## Zr3CP (space group Cmcm)
DFT-r2SCAN results
remark: metallic, and in good metals electrons carry most of the heat
Pugh ratio (K/G): 1.58
v_l: 6.95 km/s
shear wave velocity: 4.07 km/s
average acoustic velocity: 4.51 km/s
Θ_D: 526 K
κ_L,min: 1.3 W/mK

## GdNiO2 (gadolinium nickel oxide) (space group C2/m)
r2SCAN+U results
heat of formation: -2.4 eV/atom

## PZT 50/50 (space group R3m), iron interstitial
r2SCAN with HSE06 band edges results
remark: further charges may be stable
full width at half maximum of the emission band at 300 K for hole capture at charge +2: 0.47 eV

## β-Ga2O3/β-Al0.75In0.25GaO3 interface, strained to β-Al0.5In0.5GaO3 (010)
a dielectric-dependent hybrid+SOC results
conduction band offset ΔE_c (positive if lower in the first layer): 0.517 eV
calculated energy gap of the first layer: 4.80 eV
calculated energy gap of the second layer: 5.34 eV

## Ni2GaGe (nickel gallium germanide) (space group P2_1)
DFT-r2SCAN results
ε_2^inter(3 eV): 13
ε_2^inter(5 eV): 15

## (110) φ-AgIn2 surface (space group I4/mcm)
RPA, on RPBE's structures results
remark: relaxed again to a volume 9% larger than its try's
OH adsorption energy (RPA): -0.08 eV

## B3N2P (space group C222), at 6 GPa
DFT-r2SCAN results
atomic volume: 8 Å³/atom

## ZnAl2SnSb4 (zinc aluminum tin antimonide) (space group I-42m), (101) facet
DFT-r2SCAN results
surface energy: 0.7 J m⁻²

## (001) ordered inverse spinel zinc orthotitanate surface, terminated by a half-occupied layer of Zn, with O beneath
DFT-r2SCAN results
calculated E_g,surf: 2.53 eV

## Ni-Pt-Cu-In compound NiPtCuIn (space group F-43m)
DFT-r2SCAN results
plasma energy: 6.32 eV
root mean square (RMS) electron velocity on the Fermi surface: 6.47 ×10⁵ m/s
ρ·λ: 8.46 ×10⁻¹⁶ Ω m²

## Sc4As3Se (space group Pm-3m)
SevenNet-l3i5 (machine-learned potential) results
bulk elastic modulus: 84 GPa

## CdZn3Se4 (cadmium zinc selenide) (space group P-43m), aluminum substitutional on zinc, in the growth that favours it most
r2SCAN with HSE06 band edges results
formation energy for E_F in the middle of the band gap: -0.36 eV

## Au-Ga compound Au4Ga3 (space group I4/mmm)
DFT-r2SCAN results
calculated E_g: 0.0 eV

## MgZnSi2As4 (space group I-4)
DFT-HSE06 results
net magnetic moment μ: 0.0 μ_B/atom

## Heusler FeCo2Ge (space group Fm-3m), -1% biaxial strain in the (110) plane
PBEsol+DMFT results
largest long-lived d-shell local moment in the paramagnetic state: 2.550 Bohr magnetons
maximum equal-time d-shell moment: 2.743 Bohr magnetons

## Ti-Mo-Al compound Ti5Mo4Al (space group P4/mmm)
PET-OMAD-S (machine-learned potential) results
Hill-averaged shear modulus G_H: 27.46 GPa
E_VRH: 77.56 GPa
elastic constant C11: 202.9 GPa
elastic constant C12: 127.4 GPa
elastic constant C13: 114.1 GPa
elastic constant C33: 208.4 GPa

## AgSnO(AsO4) (space group C2/c), (11-1) surface, ending in Ag over O and, on the other side, ending in O over Sn
DFT-r2SCAN results
average surface energy of the two slab faces: 0.99 J m⁻²
mean tensile surface stress averaged over in-plane directions: 0.5 N/m

## Ni-Pt compound Ni3Pt2 (space group P-1)
DFT-r2SCAN results
second-order elastic constant C44: 107 GPa
second-order elastic constant C55: 87.6 GPa
second-order elastic constant C66: 85.7 GPa
second-order elastic constant C14: 11.3 GPa
second-order elastic constant C15: -9.7 GPa
second-order elastic constant C16: 25.2 GPa

## BaZrO3(110) covered by Ti5Si3(10-10)
r2SCAN+rVV10 with HSE06 band edges results
remark: this method failed a lab check: a barrier's change between two metals on one substrate
n-type barrier height: 0.202 eV
p-type barrier height: 4.48 eV

## Rb2AgBr3 (rubidium silver bromide) (space group Pnma), lead substitutional on silver, 1 in 8
DFT-r2SCAN results
cell spin magnetic moment: 1 Bohr magnetons
maximum local spin moment: 0.345 Bohr magnetons

## TiCuGe (titanium copper germanide) (space group P4/nmm)
DFT-PBEsol results
heat of formation: -0.5 eV/atom

## Sr-Cu-Ga compound SrCu2Ga3 (space group Cmcm)
DFT-r2SCAN results
main component V_zz of the EFG tensor at Sr: -3.34 ×10²¹ V/m²
Sr-site field-gradient asymmetry parameter: 0.92
magnitude of e²qQ/h at the Sr site: 24.6 MHz
highest Sr NQR frequency: 3.81 MHz
main component V_zz of the EFG tensor at Cu: -1.83 ×10²¹ V/m²
Cu-site field-gradient asymmetry parameter: 0.68

## Ta-Nb-Al compound TaNbAl2 (space group P4/mmm)
DFT-r2SCAN results
remark: elastically unstable
second-order elastic constant C11: 186 GPa
second-order elastic constant C12: 200 GPa
second-order elastic constant C13: 112 GPa
second-order elastic constant C33: 232 GPa
second-order elastic constant C44: 117 GPa
second-order elastic constant C66: 155 GPa

## V5Ga2C3 (space group R-3m), (0001) surface, ending in V over C
DFT-r2SCAN results
work function: 4.6 eV

## KCaInTe3 (potassium calcium indium telluride) (space group Cmcm)
r2SCAN+rVV10 results
E_hull: 47 meV per atom
crystal binding energy relative to isolated atoms: 3.40 eV/atom
crystallographic density D_x: 4.50 g cm⁻³
DFT+SOC formation energy: -1.177 eV/atom

## NbVCP (space group P6_3mc)
DFT-r2SCAN results
color coordinate L*: 76
CIE a*: 1
CIELAB b*: 2
C*_ab: 3

## monolayer YOBr stacked on monolayer HfNI
r2SCAN+rVV10 with HSE06 band edges results
remark: this method failed a lab check: barrier for holes
valence band offset ΔE_v (positive if lower in the top layer): 2.81 eV

## LaRhSi (lanthanum rhodium silicide) (space group P2_13)
DFT-r2SCAN results
average atomic basin volume of lanthanum from Bader analysis: 22.7 Å^3
average atomic basin volume of rhodium from Bader analysis: 25.0 Å^3
average atomic basin volume of silicon from Bader analysis: 17.6 Å^3

## Mg3HgS4 (space group Pmn21), holes
HSE06+SOC results
Seebeck coefficient at 900 K and a carrier concentration of 1e+18 cm⁻³: 787 μV/K
Seebeck coefficient at 900 K and a carrier concentration of 1e+19 cm⁻³: 589 μV/K
Seebeck coefficient at 900 K and a carrier concentration of 1e+20 cm⁻³: 391 μV/K
Seebeck coefficient at 900 K and a carrier concentration of 1e+21 cm⁻³: 202 μV/K

## CsAuSe3 (space group C2/c)
DFT-r2SCAN results
(∂E_g/∂T)_V at 300 K: -0.59 meV/K
constant-volume zero-point band-gap renormalisation: -66 meV
constant-volume vibrational band-gap renormalisation at 300 K: -208 meV

## cesium zirconate (space group Cmcm)
DFT-r2SCAN results
electron–LO-phonon coupling constant α_e: 4.58
electron-polaron binding energy E_b: 163 meV
electron-polaron mass m_pol: 3.3 m0
mean longitudinal optical phonon energy: 33 meV

## HfZrS3 (hafnium zirconium sulfide) (space group C2/m)
DFT-r2SCAN results
net magnetic moment μ: 0.0 μ_B/atom